Formula; Space group; System; Theory; Result
Sr₂Ni₃CuSb₄; No. 115; -; r2SCAN; "elastic stiffness constant C11 121 GPa; elastic stiffness constant C12 58.2 GPa; elastic stiffness constant C13 59.9 GPa; elastic stiffness constant C33 126 GPa; elastic stiffness constant C44 29.5 GPa; elastic stiffness constant C66 35.4 GPa"
stillwellite-type BaBPO₅; -; evaluated at temperature T = 300 K; r2SCAN; "lattice thermal conductivity along the a axis within a single 100 nm grain 1.0 W/mK; lattice contribution to the thermal conductivity along b within one grain of size 100 nm 1.0 W/mK; κL along c in a single 100 nm grain 3.8 W/mK"
Mn₂Si₃O₈; No. 2; -; r2SCAN; cell volume per atom 13.0 A^3/atom
Ag₂OF₂; No. 12; -; r2SCAN; "energy above the convex hull 63 meV per atom; E_coh per atom 2.94 eV per atom; density 5.77 g/cm3"